Simulation summary

crystal & space group & theory & remark & result \\
\hline
hexagonal YZnIn & P$\bar{6}$2m & AM05 & doubtful: it includes the strain energy of another functional's geometry & energy relative to the C2/m structure 40.39 meV/atom \\
hexagonal Sr$_{5}$As$_{3}$H & P6$_{3}$/mcm & HSE06 & - & calculated least direct gap 1.31 eV; calculated band gap with spin-orbit coupling 1.24 eV \\
orthorhombic TaFeSi & Pnma & r²SCAN & - & thermal expansion at 300 K (a) 5.3 ppm/K; thermal expansion at 300 K (b) 11.7 ppm/K; thermal expansion at 300 K (c) 3.7 ppm/K \\
rhombohedral Ti$_{2}$Cu$_{2}$AuZn$_{2}$ & R$\bar{3}$m & r²SCAN & - & net magnetic moment 0.00 μB per atom \\